Simulation summary

1. nickel cobalt silicide (NiCo2Si6) (Immm): PW91 unit cell volume (Z = 2) 235.9 Å³
2. HgZnCd2S4 (Amm2): GGA-PBEsol unit cell volume 375.8 Å³, number of formula units Z 2, volume per atom 23.49 Å³
3. CsTe2O6 (R-3m): r²SCAN+D4 unit cell volume (hexagonal axes) 846.3 Å³, number of formula units Z 6
4. HfInB (C2/m): r²SCAN+rVV10 unit cell volume (Z = 4) 192.4 Å³